First-principles data

crystal  symmetry  case  experimental value  method  remark  result
Ba₂CaCuMn₂F₁₄  C2/c, No. 15  temp. 300 K  -  r2SCAN+U  -  frequency below which heat is carried (50%) 40 cm-1; frequency below which heat is carried (90%) 167 cm-1
AgGaSi2P4  I-42m  (102) surface  -  r2SCAN+rVV10  -  surface energy 0.9 J/m2
thortveitite-type In₂Si₂O₇  -  -  -  r2SCAN shifted to the HSE06 gap  -  refractive index at long wavelengths 1.74; electronic permittivity 3.02; refractive index at 589 nm 1.76; birefringence at long wavelengths 0.064; birefringence at 589 nm 0.069; Abbe number 54
Sc₂Se₂S  C2/m, No. 12  F(S) defect  -  HSE06 hybrid DFT  -  transition level above valence band (+1/0) 1.52 eV; transition level below conduction band (+1/0) 0.01 eV
LaTlSe2  R-3m  neutral La vacancy, 28-atom cell  -  r2SCAN meta-GGA  -  theoretical widest gap near the Fermi level 2.085 eV; theoretical gap between filled and empty levels 0.000 eV
C₆H₈Cl₄N₄Pd  P2₁/c, No. 14  -  -  r2SCAN with spin–orbit coupling  -  valence spin splitting 0.00 meV; valence spin splitting coefficient α 0.00 eV Å; conduction spin splitting 0.00 meV; conduction spin splitting coefficient α 0.00 eV Å
Pd₂SnSb  Pbcm, No. 57  -  -  r2SCAN meta-GGA  -  nearest neighbours (Pd–Sb) 2.72 Å; nearest neighbours (Pd–Sn) 2.73 Å
LaBiOSe2  P4/nmm  -  -  r2SCAN shifted to the HSE06 gap with spin–orbit coupling  -  refractive index at 589 nm (across c) 2.56; refractive index at 589 nm (along c) 3.30
LaGeAl  P-6m2, No. 187  -  -  DFT (PBEsol)  -  density 5.785 g/cm³; mean distance to the nearest neighbour 2.743 Å; lattice constant a 4.286 Å; lattice constant c 4.303 Å; mean distance from the Ge site to its 3 nearest neighbours 2.475 Å
NiZn₂In  Cmcm, No. 63  -  -  r2SCAN meta-GGA  -  interband ε2 (3 eV) 19; interband ε2 (5 eV) 4.8
LaFeSi₂  P-1, No. 2  -  -  r2SCAN meta-GGA  -  resistivity times mean free path along worst axis 51.3 ×10⁻¹⁶ Ω m²
InAlSe2  C2/c  -  -  r2SCAN+rVV10  -  field gradient Vzz (In) 4.42 ×10²¹ V/m²; field gradient's asymmetry (In) 0.40; quadrupole coupling size (In) 82.5 MHz; highest NQR line (In) 13.6 MHz; field gradient Vzz (Al) -0.55 ×10²¹ V/m²; field gradient's asymmetry (Al) 0.12
PrBi₂O₄Br  P4/mmm, No. 123  temp. 600 K  -  r2SCAN meta-GGA  -  frequency below which heat is carried in 100 nm grains (50%) 62 cm-1; frequency below which heat is carried in 100 nm grains (90%) 322 cm-1
PaOs3B  P63/mmc  -  -  r2SCAN meta-GGA  -  bulk modulus 269 GPa
Tl₂InPaS₅  Cmc2₁, No. 36  -  -  r2SCAN+rVV10  -  field gradient Vzz (In) -13.9 ×10²¹ V/m²; field gradient's asymmetry (In) 0.65; quadrupole coupling size (In) 259 MHz; highest NQR line (In) 41.7 MHz; field gradient Vzz (Pa) -27.2 ×10²¹ V/m²; field gradient's asymmetry (Pa) 0.38
IrCo₇  Fm-3m, No. 225  same cell size and shape as IrRh₇  -  DFT (PBEsol)  -  lowest optical phonon at the zone centre (negative if imaginary) -63.66 cm⁻¹
glassy 73.2ZnO·9.3Ga₂O₃·17.5HfO₂  -  -  -  r2SCAN meta-GGA  a learned potential made the glass  static dielectric constant 13.181
YOF  P2₁/c, No. 14  Yᵢ defect  -  DD-RSH-CAM  -  transition level above valence band (+3/+2) 5.47 eV; transition level below conduction band (+3/+2) 3.14 eV; transition level above valence band (+2/+1) 6.10 eV; transition level below conduction band (+2/+1) 2.51 eV; transition level above valence band (+1/0) 7.23 eV; transition level below conduction band (+1/0) 1.37 eV
BaSr₃Sn₂  Pmc2₁, No. 26  n-type carriers  -  HSE06 with spin–orbit coupling  -  highest power factor over relaxation time (with a coefficient of at least 100 microvolt per K, 300 K) 2.5 ×10¹⁰ W/(m K² s); highest power factor over relaxation time (with a coefficient of at least 100 microvolt per K, 600 K) 12 ×10¹⁰ W/(m K² s)
MoMnC  P4/mmm, No. 123  -  -  r2SCAN meta-GGA  -  largest atomic moment 3.05 μB; magnetisation 0.00 T; size of the spin polarisation at Fermi level 0.00 %; lead of parallel spins over the best other order -47 meV per magnetic atom
zinc-blende GeSi  -  -  Si0.5Ge0.5 (alloy, amorphous): optical gap 1.43 eV (film, hydrogenated a-Si,Ge:H, about 50 at.% Ge, magnetron sputtered, Tauc plot)  HSE06 hybrid DFT  -  theoretical band gap 1.1 eV
ludwigite-type Ni₅SnO₄(BO₃)₂  Pnma, No. 62  -  -  HSE06 hybrid DFT  -  sizes of the largest moments within atomic spheres (Ni) 1.71 μB; sizes of the largest moments within atomic spheres (O) 0.12 μB
Ru2VO6  Cmmm  -  -  SevenNet-l3i5 (machine-learned potential)  doubtful: it relaxed to a cell whose proportions differ from the given one's by over 8%  elastic Debye temperature 498.0 K
W₃Al₂GeSi₃  C2, No. 5  -  -  r2SCAN meta-GGA  -  mean interband ε2 from 800 to 2500 nm 11
monolayer PtS2 on Nb(110)  -  -  -  r2SCAN+rVV10 with HSE06 band edges  the sheet didn't stay whole; this method failed a lab check: a barrier's change between two contacts, against spectra  electron barrier 1.989 eV; hole barrier 0.661 eV
Bi₃VO₇  P-1, No. 2  -  -  r2SCAN meta-GGA  -  density 7.63 g/cm³; energy above competing phases -18 meV/atom; cohesive energy 4.62 eV/atom
MgMnNi4Au2N2  I4/mmm  -2% biaxial strain in the (100) plane  -  MACE-MPA-0 (machine-learned potential)  not the ground state  energy relative to the unstrained cell 7.980 meV/atom; mean in-plane stress, positive in tension -5.466 GPa
orthorhombic Ti₃Sn  -  -  -  r2SCAN meta-GGA  -  largest spin moment within a sphere 0.91 μB
KBiS2  R-3m  interstitial S  -  DD-RSH-CAM  further charges may be stable  transition level above valence band (+4/+2) 0.62 eV; transition level below conduction band (+4/+2) 1.74 eV; transition level above valence band (+2/0) 1.04 eV; transition level below conduction band (+2/0) 1.31 eV
Tl₂Cr₂TeSe₆  C2/m, No. 12  -  -  r2SCAN+rVV10  -  field gradient Vzz (Te) -1.04 ×10²¹ V/m²; field gradient's asymmetry (Te) 0.25
Rb₂LiVSe₄  Fddd, No. 70  -  -  r2SCAN+rVV10 shifted to the HSE06 gap  -  refractive index at 589 nm (along a) 2.91; refractive index at 589 nm (along b) 2.55; refractive index at 589 nm (along c) 2.49
rhombohedral BiFeO3  R3c  -  -  HSE06 hybrid DFT  -  theoretical band gap 3.5 eV